| compound | symmetry | case | method | energy of formation [eV] |
|---|---|---|---|---|
| GaAl7As4Sb4 | R3, no. 146 | neutral Al self-interstitial, 32-atom cell, chemical potentials of the pure elements | DFT-r2SCAN | 2.03 |